Calculated properties

| crystal | space group | system | method | remark | result |
|---|---|---|---|---|---|
| β-Ga2O3(100)/Cu interface | - | - | r²SCAN | - | interfacial energy σ 1.94 J/m^2 |
| IrLaGe | I4_1md, No. 109 | - | r²SCAN | - | unit-cell edge length a 4.382 Å; unit cell dimension c 14.20 Å; mass density 9.837 g/cm3; average nearest-neighbor distance 2.668 Å |
| MnPb2CsCl8 | P-1, No. 2 | - | r2SCAN+U+rVV10 | - | volume 29 Å^3/atom |
| ordered Ca2Mg0.5Zn0.5 | P4/mmm, No. 123 | - | r²SCAN | - | G 16.1 GPa; Young's modulus (Y) 39.7 GPa; Poisson's ratio σ 0.23; mass density 2.11 g/cm3; K 24.5 GPa; universal anisotropy index A^U 0.59 |
| lead aluminate (PbAl2O4) | Pna2_1, No. 33 | - | HSE | - | calculated direct gap Eg^dir 4.87 eV; calculated Eg^SOC 4.50 eV |
| IrLiS2 | P-3m1, No. 164 | - | r2SCAN+D3(BJ)-ATM | - | ε(0) 14 |
| Mg3Ca2Ba | P4/mmm, No. 123 | - | r²SCAN | metallic, and in good metals electrons carry most of the heat | bulk modulus divided by modulus of rigidity 2.49; longitudinal sound velocity 3.81 km s⁻¹; transverse sound velocity 1.95 km s⁻¹; Debye-averaged speed of sound 2.18 km s⁻¹; T_Debye 199 K; lower limit of lattice thermal conductivity 0.40 W/m-K |
| corundum-type Al2O3(01−12) with a V(110) overlayer | - | - | r2SCAN+rVV10 | this method failed a lab check: a work of adhesion's change between two substrates | interfacial cleavage energy 2.24 J/m^2; adhesion energy Wad (capped at twice the metal's surface energy) 2.24 J/m^2; Young–Dupré contact angle 104 degrees |
| Zn17ScSr | R3m, No. 160 | - | r²SCAN | - | density of states at the Fermi level 0.25 per eV per atom |
| GaAlRu4La4 | C2, No. 5 | biaxially strained by +2.4% in the (100) plane | r²SCAN | - | distance from ruthenium to the furthest atom in its first coordination sphere 3.304 Å; lattice strain perpendicular to the (100) planes -2.420 % |
| PtRu2Ta3 | Pmma, No. 51 | - | r²SCAN | - | mean Ta Bader volume 13.5 Å^3; mean Ru Bader volume 17.9 Å^3; mean Pt Bader volume 19.7 Å^3 |
| SnCdTeSe | P4/mmm | at 1 GPa | OFR2 | - | volume 26 Å^3/atom |
| Fe5MnSi4(101) | C2/m, No. 12 | - | r²SCAN | - | workfunction 4.6 eV |
| double perovskite barium zinc tungstate | - | electron transport | r2SCAN + spin-orbit coupling | - | thermoelectric power at 600 K and a carrier density of 1e+18 cm⁻³ -751 uV/K; thermoelectric power at 600 K and a carrier density of 1e+19 cm⁻³ -553 uV/K; thermoelectric power at 600 K and a carrier density of 1e+20 cm⁻³ -355 uV/K; thermoelectric power at 600 K and a carrier density of 1e+21 cm⁻³ -165 uV/K |
| tetragonal Zr3Si(110)/cubic AlP(110) | - | - | r2SCAN+rVV10 | - | shortest nearest-neighbour distance across the interface 2.50 Å; interface dipole -0.89 eV |
| SnK8Sb4 | Fd-3m, No. 227 | temperature: 300 | Boltzmann equation in r2SCAN | - | r2SCAN direction-averaged lattice thermal conductivity κL at 300 K 0.78 W/m-K; lowest directional κL at 300 K (r2SCAN, phonon BTE) 0.78 W/m-K; κph anisotropy ratio (max/min, 300 K, r2SCAN-BTE) 1.00; mean phonon Γ/ω at 300 K (r2SCAN BTE) 2.30 %; off-diagonal share of the lattice thermal conductivity at 300 K from r2SCAN Boltzmann transport 19.00 % |